Task: estimate the r²SCAN+rVV10 result for Na3Li(C2O4)2 (P1).
Answer: conventional cell volume 172.6 Å³, number of formula units Z 1 and volume per atom 10.79 Å³

Task: estimate the r²SCAN+rVV10 result for BFHf (P-3m1).
Answer: conventional cell volume 69.48 Å³, number of atoms in the cell 6 and volume per atom 11.58 Å³